DFT results

[r2SCAN+rVV10] NaOsOCl4 (C2/m): electron mass (at 4° from a) = 2.6 m_e, electron mass (at 4° from the normal to the ab plane) = 8.2 m_e, electron mass (along b) = 28 m_e
[r2SCAN+rVV10 with HSE06 band edges] Ag3SbSe2S2 (C2), Si replacing Sb (Si_Sb), in the growth regime where the defect forms most readily (remark: further charges may be stable): formation energy with Fermi level in mid gap = 0.59 eV
[DFT (r2SCAN)] Hf4ZnGa3 (Pmm2): unscreened plasma energy of free electrons = 4.13 eV, least unscreened plasma energy over polarisations = 3.01 eV, lowest plasmon = 15.39 eV, plasmonic quality −ε1/ε2 at 633 nm = 0.22, sunlight absorbed by an opaque piece = 47 %, daylight through a 10 nm film = 41 %
[DFT (r2SCAN)] Ac2Fe2Ge2C (C2/m): field gradient Vzz (Ac) = -10.0 ×10²¹ V/m², field gradient's asymmetry (Ac) = 0.94, field gradient Vzz (Fe) = -4.48 ×10²¹ V/m², field gradient's asymmetry (Fe) = 0.50, field gradient Vzz (Ge) = 8.49 ×10²¹ V/m², field gradient's asymmetry (Ge) = 0.79
[DFT (r2SCAN)] Ni3PtGa3Al (R3): reflectance (450 nm) = 51 %, reflectance (550 nm) = 52 %, reflectance (633 nm) = 50 %, reflectance (650 nm) = 50 %
[r2SCAN+SOC] silver oxalate (P21/c), electron transport: Seebeck coefficient at 600 K (doping 1e+18 per cm³) = -809 μV/K, Seebeck coefficient at 600 K (doping 1e+19 per cm³) = -611 μV/K, Seebeck coefficient at 600 K (doping 1e+20 per cm³) = -413 μV/K, Seebeck coefficient at 600 K (doping 1e+21 per cm³) = -222 μV/K
[DFT (r2SCAN)] ScNi2Sn (P63/mmc): plasma frequency = 3.34 eV, rms Fermi velocity = 4.43 ×10⁵ m/s, resistivity times mean free path = 19.9 ×10⁻¹⁶ Ω m², lowest plasma frequency = 2.25 eV, highest plasma frequency = 4.84 eV, resistivity times mean free path along best axis = 9.87 ×10⁻¹⁶ Ω m²
[DFT (r2SCAN)] Sc4MoSi3 (I4/mcm): mean Bader basin volume (Sc) = 11.6 Å³, mean Bader basin volume (Mo) = 19.5 Å³, mean Bader basin volume (Si) = 25.5 Å³
[SevenNet-l3i5 (machine-learned potential)] CoAu5 (Cmmm) (remark: not the ground state; doubtful: it relaxed to a cell whose proportions differ from the given one's by over 8%): lowest optical phonon at the zone centre (negative if imaginary) = 49.68 cm⁻¹
[r2SCAN+rVV10] KCrP2Se7 (C2): theoretical band gap = 1.7 eV
[DFT-PBEsol] Cd2PbSe2S2 (Fmm2): lowest optical phonon at the zone centre (negative if imaginary) = 52.58 cm⁻¹
[hybrid DFT (HSE06)] 4H-silicon carbide, Cl–As complex (Cl_C–As_Si) (remark: As_Si–Cl_C(+4) may not be converged): binding energy (positive if they attract) (Fermi level at the valence band's top) = -2.07 eV
[DFT (r2SCAN)] Cu6Si (R-3m): interband ε2 (0.5 eV) = 53, interband ε2 (0.75 eV) = 14, interband ε2 (1 eV) = 12, interband ε2 (1.25 eV) = 13, interband ε2 (1.5 eV) = 9.0, interband ε2 (2 eV) = 7.7
[DFT (r2SCAN)] CuGa5O8 (F-43m), interstitial Cd (remark: with one Cu atom pushed out of its site, with the framework broken): binding energy of one added Cd atom = -2.86 eV
[DFT (r2SCAN)] LiWSbO6(110) surface (Pbcn), terminated by LiO over O, from the bulk band edges: surface ionization energy = 7.8 eV
[r2SCAN+rVV10 with HSE06 band edges] KNaTe (Pnma), interstitial K, in the growth that favours it most: formation energy with Fermi level at valence band top (charge +1) = -0.92 eV, formation energy with Fermi level at valence band top (charge 0) = 1.92 eV